DFT results

Calculations on rhombohedral Al₁₀CoMo (space group R-3) with MACE-MPA-0 (machine-learned potential) yield a cell volume (hexagonal axes) of 531.0 Å³ and a number of atoms in the cell of 36.